Calculated properties

Ca6La6ScGa6Al6Hf6SbO48 [P1, no. 1]; r2SCAN; volume of the conventional unit cell: 1034 Å³; number of formula units Z: 1
Pt5S3Se5Te2 [P3m1, no. 156]; rVV10; volume of the conventional unit cell (15 atoms): 330.3 Å³